[PET-OMat-S (machine-learned potential)] orthorhombic Ti2Pd2InSb (#43), neutral Ti interstitial (Ti_i), 24-atom supercell, referenced to the pure elements: formation energy = 0.42 eV
[SevenNet-l3i5 (machine-learned potential)] rhombohedral Li2MgZnN2 (#160), neutral Mg vacancy (VMg), 24-atom supercell, referenced to the pure elements: formation energy = 3.87 eV
[hybrid DFT (HSE06)] In5Ga2As7 (I-4m2), neutral Ga-on-In antisite (site 1 of 3), 28-atom cell, from the pure elements (remark: doubtful: it includes the strain energy of another functional's geometry): formation energy = -0.14 eV
[MACE-MPA-0 (machine-learned potential)] trigonal InAl5N5P (#156), neutral O interstitial (O_i), 48-atom supercell, referenced to the pure elements: formation energy = -2.27 eV
[hybrid DFT (HSE06)] orthorhombic TcBr3 (#59), neutral Tc vacancy (VTc), Br-rich environment, 32 atoms per supercell (remark: doubtful: it includes the strain energy of another functional's geometry): formation energy = 0.45 eV
[DFT-PBEsol] tetragonal NpAsS (#129), neutral As interstitial (As_i), 24-atom supercell, referenced to the pure elements: formation energy = 3.63 eV
[PET-OMAD-S (machine-learned potential)] HfWTi3C5 (R3m), neutral Ti-on-W antisite, 40-atom cell, from the pure elements: formation energy = -2.08 eV
[DFT (r2SCAN)] CaFe2O4-type BaGd2O4, neutral Ba vacancy (VBa), in the barium-rich limit: formation energy = 7.69 eV
[hybrid DFT (HSE06)] cubic CaAgZn4 (#216), neutral Ca-on-Ag antisite defect (CaAg), 24-atom supercell, referenced to the pure elements (remark: doubtful: it includes the strain energy of another functional's geometry): formation energy = 0.01 eV
[DFT-PBEsol] tetragonal ordered Ta0.625Nb0.375C (#123), neutral Nb vacancy (VNb) (site 1 of 2), 32-atom supercell, referenced to the pure elements (remark: doubtful): formation energy = 4.53 eV
[DFT (r2SCAN)] monoclinic La2AuP2O (#12), neutral P vacancy (VP), 4i, frac. coords. 0.45 0 0.86, μ_P at the P-rich limit: formation energy = 1.80 eV
[optB88-vdW] tetragonal La2ScPt3Si4 (#115), neutral Pt interstitial (Pt_i), 30-atom supercell, referenced to the pure elements (remark: doubtful: it includes the strain energy of another functional's geometry): formation energy = 1.50 eV
[DFT (r2SCAN)] rhombohedral BaIr (#166), neutral Ba vacancy (VBa), Ba-rich environment, 28 atoms per supercell (remark: doubtful): formation energy = 2.69 eV
[DFT-PBEsol] HfZrCS (R3m), neutral S vacancy, 28-atom cell, from the pure elements: formation energy = 4.46 eV
[r2SCAN+rVV10] tetragonal V3Cr5 (#123), neutral O interstitial (O_i), Cr-rich environment, 32 atoms per supercell: formation energy = -1.41 eV
[hybrid DFT (HSE06)] hexagonal Y10In3Te3 (#189), neutral In-on-Te antisite defect (InTe), 32-atom supercell, referenced to the pure elements (remark: doubtful: it includes the strain energy of another functional's geometry): formation energy = 1.38 eV
[DFT-PBEsol] cubic InNiSb (#216), neutral In vacancy (VIn), 24-atom supercell, referenced to the pure elements: formation energy = 0.81 eV
[r2SCAN+SOC] cubic V6AlSn (#200), neutral Sn vacancy (Vac_Sn), 32-atom supercell, referenced to the pure elements: formation energy = 3.75 eV
[DFT (r2SCAN)] orthorhombic La3Pd4Al4 (#71), neutral Pd vacancy (VPd), in the palladium-rich limit: formation energy = 2.11 eV
[DFT (r2SCAN)] cubic Sr6ZrO8 (#225), neutral Zr vacancy (VZr), in the zirconium-rich limit: formation energy = 16.18 eV
[r2SCAN+SOC] tetragonal Sr2Rh3PdGe4 (#115), neutral Rh-on-Ge antisite defect (RhGe) (site 3 of 3), 30-atom supercell, referenced to the pure elements (remark: doubtful: it includes the strain energy of another functional's geometry): formation energy = 1.85 eV
[hybrid DFT (HSE06)] trigonal CaMgZn2Al2 (#164), neutral Ca-on-Mg antisite defect (CaMg), 36-atom supercell, referenced to the pure elements (remark: doubtful: it includes the strain energy of another functional's geometry): formation energy = -0.02 eV
[PET-OMat-S (machine-learned potential)] trigonal Au5Cu3Sn8 (#164), neutral B interstitial (B_i), 48-atom supercell, referenced to the pure elements: formation energy = 2.59 eV
[DFT (LDA)] orthorhombic CdHg3Zn4Te8 (#25), neutral Te vacancy (VTe) (next to 4 Zn), 32-atom supercell, referenced to the pure elements (remark: doubtful: it includes the strain energy of another functional's geometry): formation energy = 3.47 eV
[PBEsol+D3] monoclinic Ba2In2O5 (#15), neutral In vacancy (VIn), 36-atom supercell, referenced to the pure elements (remark: doubtful: it includes the strain energy of another functional's geometry): formation energy = 6.75 eV
[MS-PBEl] trigonal Hf2TiSe3Te3 (#156), neutral Te vacancy (VTe) (site 1 of 3), 36-atom supercell, referenced to the pure elements (remark: doubtful: it includes the strain energy of another functional's geometry): formation energy = 2.84 eV
[DFT (r2SCAN)] LiNbO3-type ZnSnO3 (R3c), neutral Zn vacancy, Zn-rich: formation energy = 6.44 eV
[hybrid DFT (HSE06)] orthorhombic Cu2Zn3 (#43), neutral Zn vacancy (VZn) (site 1 of 2), Zn-rich environment, 30 atoms per supercell (remark: doubtful: it includes the strain energy of another functional's geometry): formation energy = 0.47 eV
[DFT-PBEsol] GaAl2N3 (P4/nmm), neutral Ga vacancy, 48-atom cell, from the pure elements: formation energy = 4.66 eV
[DFT (r2SCAN)] orthorhombic Ca2CdP2 (#36), neutral P vacancy (VP), lattice site 4a (0 0.18 0.76), μ_P at the P-rich limit: formation energy = 2.92 eV
[r2SCAN+D3(BJ)] tetragonal CdHg2S3 (#119), neutral S vacancy (VS) (next to 4 Hg), 30-atom supercell, referenced to the pure elements (remark: doubtful: it includes the strain energy of another functional's geometry): formation energy = 1.65 eV
[r2SCAN+rVV10] Ga2AlSb3 (I-4m2), neutral Al vacancy, Al-rich: formation energy = 2.53 eV